Computed values

1. C1 Sc6 Si2 [Fm3̄m, No. 225]: DFT (r2SCAN) formation energy relative to the convex hull 107 meV per atom, cohesive energy (E_coh) 5.13 eV/atom, density of states at the Fermi level 0.86 per eV per atom, bare Sommerfeld coefficient 18.27 mJ/(mol K²), mass density 3.34 g cm⁻³
2. BaHfZn4 [P6/mmm]: DFT (r2SCAN) formation energy relative to the convex hull 0.0 meV per atom, cohesive energy (E_coh) 2.64 eV/atom, density of states at the Fermi level 0.55 per eV per atom, bare Sommerfeld coefficient 7.80 mJ/(mol K²), mass density 7.31 g cm⁻³, energy of formation including the spin-orbit interaction -0.261 eV/atom
3. Sc2Pd6Al [R-3m]: DFT (r2SCAN) formation energy relative to the convex hull 142 meV per atom, cohesive energy (E_coh) 4.81 eV/atom, density of states at the Fermi level 0.33 per eV per atom, bare Sommerfeld coefficient 6.93 mJ/(mol K²), mass density 8.35 g cm⁻³
4. Mg1 Rh1 Zn4 [F4̄3m, No. 216]: DFT (r2SCAN) formation energy relative to the convex hull 66 meV per atom, cohesive energy (E_coh) 2.45 eV/atom, density of states at the Fermi level 0.35 per eV per atom, bare Sommerfeld coefficient 4.98 mJ/(mol K²), mass density 7.58 g cm⁻³
5. Fe1 Mo5 V6 [Immm, No. 71]: DFT (r2SCAN) formation energy relative to the convex hull 25 meV per atom, cohesive energy (E_coh) 5.17 eV/atom, density of states at the Fermi level 0.60 per eV per atom, bare Sommerfeld coefficient 17.0 mJ/(mol K²), mass density 8.33 g cm⁻³
6. Co2 Ni3 Ti4 [C2/m, No. 12]: DFT (r2SCAN) formation energy relative to the convex hull 120 meV per atom, cohesive energy (E_coh) 4.98 eV/atom, density of states at the Fermi level 0.66 per eV per atom, bare Sommerfeld coefficient 13.95 mJ/(mol K²), mass density 6.91 g cm⁻³
7. TiTa2Au [P4mm]: DFT (r2SCAN) formation energy relative to the convex hull 100 meV per atom, cohesive energy (E_coh) 6.15 eV/atom, density of states at the Fermi level 0.91 per eV per atom, bare Sommerfeld coefficient 8.56 mJ/(mol K²), mass density 14.47 g cm⁻³, energy of formation including the spin-orbit interaction -0.167 eV/atom
8. Ac1 H4 Ni1 [P2₁/m, No. 11]: DFT (r2SCAN) formation energy relative to the convex hull 0.0 meV per atom, cohesive energy (E_coh) 3.45 eV/atom, density of states at the Fermi level 0.13 per eV per atom, bare Sommerfeld coefficient 1.80 mJ/(mol K²), mass density 7.39 g cm⁻³, energy of formation including the spin-orbit interaction -0.524 eV/atom